crystal  space group  system  theory  result
CuInTeS  No. 9  Cu/In site exchange, charge: 0  r²SCAN+rVV10  formation energy of a close antisite pair 0.81 eV
RuBr3F  No. 13  -  r²SCAN+rVV10  distance between the nearest ruthenium and fluorine atoms 2.06 angstrom; distance between the nearest ruthenium and bromine atoms 2.35 angstrom